First-principles data

Calculations on Li₂Ba₂ZnAs₄ (Ibam) with r²SCAN+rVV10 yield a volume of the unit cell (36 atoms) of 846.0 Å³.